Within HSE06+SOC, holes in Ba5ZrN4F2 (Amm2) is found to have a highest power factor over relaxation time (300 K) of 7.5 ×10¹⁰ W/(m K² s), a highest power factor over relaxation time (600 K) of 18 ×10¹⁰ W/(m K² s) and a highest power factor over relaxation time (900 K) of 29 ×10¹⁰ W/(m K² s).
Within r2SCAN+SOC, electrons as charge carriers in trigonal ordered MoSe1.5S0.5 (P3m1) (remark: The undoped crystal's own electrons and holes change the coefficient by 10 μV/K or more up to 10¹⁹ per cm³ at 900 K, and the second set's often at heavier doping and lower temperature too. Those values hang on the gap, and on giving electrons and holes the same relaxation time. r2SCAN usually makes a gap too narrow. HSE06 gives these bands a gap of 1.19 eV) is found to have a highest power factor over relaxation time (with a coefficient of at least 100 microvolt per K, 300 K) of 15 ×10¹⁰ W/(m K² s).
Within HSE06+SOC, electrons as charge carriers in monoclinic ScWN3 (P21/m) is found to have a highest power factor over relaxation time (with a coefficient of at least 100 microvolt per K, 300 K) of 3.7 ×10¹⁰ W/(m K² s) and a highest power factor over relaxation time (with a coefficient of at least 100 microvolt per K, 600 K) of 20 ×10¹⁰ W/(m K² s).
Within r2SCAN+SOC, electrons as charge carriers in orthorhombic CaGe3S4 (Cmcm) (remark: The undoped crystal's own electrons and holes change the coefficient by 10 μV/K or more up to 10¹⁸ per cm³ at 900 K, and the second set's often at heavier doping and lower temperature too. Those values hang on the gap, and on giving electrons and holes the same relaxation time. r2SCAN usually makes a gap too narrow. HSE06 gives these bands a gap of 1.10 eV) is found to have a highest power factor over relaxation time (300 K) of 18 ×10¹⁰ W/(m K² s), a highest power factor over relaxation time (600 K) of 55 ×10¹⁰ W/(m K² s) and a highest power factor over relaxation time (900 K) of 93 ×10¹⁰ W/(m K² s).
Electrons as charge carriers in cubic ordered AlSb0.125As0.875 (F-43m) was studied in HSE06+SOC, where its highest power factor over relaxation time (with a coefficient of at least 100 microvolt per K, 300 K) equals 2.0 ×10¹⁰ W/(m K² s), its highest power factor over relaxation time (with a coefficient of at least 100 microvolt per K, 600 K) equals 9.5 ×10¹⁰ W/(m K² s) and its highest power factor over relaxation time (with a coefficient of at least 100 microvolt per K, 900 K) equals 38 ×10¹⁰ W/(m K² s).
Electrons as charge carriers in CuPt-ordered InAs0.5P0.5 was studied in HSE06+SOC, where its highest power factor over relaxation time (300 K) equals 0.89 ×10¹⁰ W/(m K² s), its highest power factor over relaxation time (600 K) equals 2.4 ×10¹⁰ W/(m K² s) and its highest power factor over relaxation time (900 K) equals 4.5 ×10¹⁰ W/(m K² s).
Within r2SCAN+SOC, p-type carriers in monoclinic Ga4TiO8 (C2/m) (remark: The holes are so heavy that they may hop rather than move in bands, which the calculation assumes) is found to have a highest power factor over relaxation time (300 K) of 8.7 ×10¹⁰ W/(m K² s), a highest power factor over relaxation time (600 K) of 20 ×10¹⁰ W/(m K² s) and a highest power factor over relaxation time (900 K) of 29 ×10¹⁰ W/(m K² s).
Electrons in Mg2SnGeN4 (Pmn21) was studied in r2SCAN+SOC, where its highest power factor over relaxation time (300 K) equals 1.8 ×10¹⁰ W/(m K² s), its highest power factor over relaxation time (600 K) equals 5.0 ×10¹⁰ W/(m K² s) and its highest power factor over relaxation time (900 K) equals 9.1 ×10¹⁰ W/(m K² s).
Electrons as charge carriers in tetragonal Rb2TeBr6 was studied in HSE06+SOC, where its highest power factor over relaxation time (300 K) equals 11 ×10¹⁰ W/(m K² s), its highest power factor over relaxation time (600 K) equals 26 ×10¹⁰ W/(m K² s) and its highest power factor over relaxation time (900 K) equals 34 ×10¹⁰ W/(m K² s).
Within HSE06+SOC, holes in Ba3CrN3 (P63/m) is found to have a highest power factor over relaxation time (300 K) of 0.017 ×10¹⁰ W/(m K² s).
Electrons as charge carriers in benitoite-type KCaP3O9 was studied in HSE06+SOC, where its highest power factor over relaxation time (300 K) equals 3.0 ×10¹⁰ W/(m K² s) and its highest power factor over relaxation time (900 K) equals 16 ×10¹⁰ W/(m K² s).
P-type carriers in tetragonal Hf2Pd2InBi (I-42d) was studied in r2SCAN+SOC (remark: The undoped crystal's own electrons and holes change the coefficient by 10 μV/K or more up to 10¹⁹ per cm³ at 600 K and up to 10²⁰ at 900 K, and the second set's often at heavier doping and lower temperature too. Those values, of which some even have their sign reversed, hang on the gap, and on giving electrons and holes the same relaxation time. HSE06 gives these bands a gap of 0.46 eV), where its highest power factor over relaxation time (300 K) equals 16 ×10¹⁰ W/(m K² s), its highest power factor over relaxation time (600 K) equals 37 ×10¹⁰ W/(m K² s) and its highest power factor over relaxation time (900 K) equals 54 ×10¹⁰ W/(m K² s).